- orthorhombic Co-Ni-Cu-Al compound Co2NiCuAl4 in Pmm2: SevenNet-0 (machine-learned potential) conventional cell volume (8 atoms) 97.39 Å³, volume per atom 12.17 Å³
- Co6PdNi in Pm: EAM (force field) conventional cell volume (Z = 1) 93.68 Å³
- BiCdO2I in P4mm: r2SCAN+D4 conventional cell volume (5 atoms) 114.4 Å³
- K5Br4Cl in I4/m: r2SCAN+rVV10 conventional cell volume (20 atoms) 680.8 Å³